First-principles data

| formula | space group | system | theory | result | measured |
|---|---|---|---|---|---|
| Ga3AlP2Sb2 | P3m1 | - | PET-OMat-S (machine-learned potential) | softest optical mode frequency at q = 0 (negative if unstable) 36.53 1/cm | - |
| HgGa4P4Te | R3m | -1.2% biaxial strain in the (0001) plane | PET-OMat-S (machine-learned potential) | softest optical mode frequency at q = 0 (negative if unstable) 10.54 1/cm | - |
| Rh₃In intermetallic | Pm-3m | - | HSE06 hybrid DFT | softest optical mode frequency at q = 0 (negative if unstable) 136.2 1/cm | - |
| HfWNbC3 | P3m1 | - | MACE-MPA-0 (machine-learned potential) | softest optical mode frequency at q = 0 (negative if unstable) 61.83 1/cm | - |
| MgPd₂Sn intermetallic | Fm-3m | - | DFT (PBEsol) | softest optical mode frequency at q = 0 (negative if unstable) 98.97 1/cm | - |
| copper indium gallium selenide Cu₂InGaSe₄ | I-42m | - | DFT-LDA | softest optical mode frequency at q = 0 (negative if unstable) 57.21 1/cm | - |
| GeSb₂Te₄ (GST-124) | R3m | ε_biax = -1% in the (0001) plane | r2SCAN+rVV10 | softest optical mode frequency at q = 0 (negative if unstable) 35.81 1/cm | - |
| Li₃PSe₄ (lithium tetraselenophosphate) | Pmn2₁ | - | PET-MAD-S 1.6 (machine-learned potential) | softest optical mode frequency at q = 0 (negative if unstable) 43.29 1/cm | - |
| Hf₂CuPd intermetallic | Fm-3m | - | HSE06 hybrid DFT | softest optical mode frequency at q = 0 (negative if unstable) 59.32 1/cm | - |
| lanthanum yttrium aluminum sulfide La₃YAl₄S₁₂ | Pm | - | r2SCAN meta-GGA | softest optical mode frequency at q = 0 (negative if unstable) 73.85 1/cm; relative permittivity ε_r (electronic contribution, averaged over directions) 6.953; static refractive index n(0) averaged over directions 2.637 | - |
| calcium lanthanum oxide Ca₂LaO₂ | R-3m | - | r2SCAN+D3(BJ) | softest optical mode frequency at q = 0 (negative if unstable) 106.5 1/cm | - |
| TiSiO₄ (titanium orthosilicate) | Cmmm | - | r2SCAN meta-GGA | softest optical mode frequency at q = 0 (negative if unstable) 122.9 1/cm | - |
| TaNb₂W₄Mo intermetallic | R-3m | - | HSE06 hybrid DFT | softest optical mode frequency at q = 0 (negative if unstable) 129.9 1/cm | - |
| L12 NbRh₃ | - | ε_biax = -1% in the (111) plane | PET-OMat-S (machine-learned potential) | softest optical mode frequency at q = 0 (negative if unstable) 145.1 1/cm | - |
| L21 GdPd₂In | - | ε_biax = -1% in the (001) plane | r2SCAN meta-GGA | softest optical mode frequency at q = 0 (negative if unstable) 70.79 1/cm | - |
| Cd₃Zn₃S₄Se₂ | P3m1 | - | DFT (PBEsol) | softest optical mode frequency at q = 0 (negative if unstable) 27.49 1/cm | - |
| YSi₂ (yttrium disilicide) | P6/mmm | uniaxially strained by +2.4% along [1-100] | DFT-LDA | softest optical mode frequency at q = 0 (negative if unstable) 136.1 1/cm | - |
| Al₆P₃As₂Sb | P3m1 | - | PET-MAD-S 1.6 (machine-learned potential) | softest optical mode frequency at q = 0 (negative if unstable) 45.33 1/cm; lattice thermal conductivity (κ_xx + κ_yy + κ_zz)/3 at 300 K 31.50 W/m-K; in-plane (⊥ c) lattice thermal conductivity at 300 K 39.81 W/m-K; κ_ph ∥ c at 300 K 14.88 W/m-K; average κ_L at 300 K (isotopically pure) 31.65 W/m-K | - |
| davemaoite (monocalcium silicate) | Pm-3m | - | DFT-LDA | softest optical mode frequency at q = 0 (negative if unstable) 226.8 1/cm; relative permittivity ε_r (electronic contribution, averaged over directions) 3.808; static refractive index n(0) averaged over directions 1.951; birefringence (n_e − n_o) 0.000 | CaSiO3 (wollastonite, P-1): refractive index 1.63 (at 589 nm), size of the birefringence 0.014 (single crystal, at 589 nm) |
| purple gold (AuAl₂) | - | ε_biax = +1.2% in the (001) plane | SevenNet-l3i5 (machine-learned potential) | softest optical mode frequency at q = 0 (negative if unstable) 187.4 1/cm | - |
| Ga₄AlBP₆ | P3m1 | - | PET-OMat-S (machine-learned potential) | softest optical mode frequency at q = 0 (negative if unstable) 52.08 1/cm | - |
| CoAlGe | P4/nmm | +1% biaxial strain in the (110) plane | DFT (PBEsol) | softest optical mode frequency at q = 0 (negative if unstable) 137.4 1/cm | - |
| copper zirconium nitride CuZr₂N | R-3m | - | DFT (PBEsol) | softest optical mode frequency at q = 0 (negative if unstable) 120.9 1/cm | - |
| full-Heusler Ba₂AuSb | - | - | HISS+SOC | softest optical mode frequency at q = 0 (negative if unstable) 40.81 1/cm | - |